{"compound": "Sn3In2Cu3", "space_group": "R-3m", "system": "keeping the Ag3In2Sn3 lattice", "method": "HISS", "remark": "doubtful: it relaxed to a cell whose proportions differ from the given one's by over 8%", "calculated band gap [eV]": 0.00}
{"compound": "Au3CuIn2", "space_group": "P3m1", "method": "HISS", "density of states within about 0.2 eV of the Fermi level [states/eV per atom]": 0.227}
{"compound": "Pu2LiCsS4", "space_group": "Cmcm", "method": "r2SCAN+rVV10", "nearest neighbours (Li–S) [Å]": 2.38, "nearest neighbours (Pu–S) [Å]": 2.77, "nearest neighbours (Cs–S) [Å]": 3.42}
{"compound": "TiO(SO4)", "space_group": "Pnma", "system": "holes", "method": "HSE06+SOC", "Seebeck coefficient at 600 K (doping 1e+18 per cm³) [μV/K]": 734, "Seebeck coefficient at 600 K (doping 1e+19 per cm³) [μV/K]": 536, "Seebeck coefficient at 600 K (doping 1e+20 per cm³) [μV/K]": 337, "Seebeck coefficient at 600 K (doping 1e+21 per cm³) [μV/K]": 134}
{"compound": "Ni3Cs2S4", "space_group": "P63/mmc", "system": "Pm replacing Ni", "method": "r2SCAN+rVV10 with HSE06 band edges", "remark": "4f levels left out", "transition level above valence band (+1/0) [eV]": 1.41, "transition level below conduction band (+1/0) [eV]": 0.97, "transition level above valence band (0/-1) [eV]": 2.31}
{"compound": "V2CsI8", "space_group": "P-1", "method": "r2SCAN+U+rVV10", "states at the Fermi level per eV per atom of its element (V 3d)": 1.33, "states at the Fermi level per eV per atom of its element (I 5p)": 0.45}
{"compound": "MgHgZn2S4", "space_group": "I-42m", "method": "r2SCAN", "calculated band gap [eV]": 2.06}
{"compound": "Mo4WFe5Sr10O30", "space_group": "P-1", "method": "r2SCAN+U", "mean electron mass [electron masses]": 1.70}